Computed values

Compound, System, Method, E_C − E_D [eV], Defect acceptor level above the valence band edge [eV], Depth of the defect's deepest level from the nearer band edge [eV]
wurtzite GaN, substitutional Fe impurity at the Ga site (FeGa), "r²SCAN, against HSE06's band edges", 2.62, 3.07, 0.58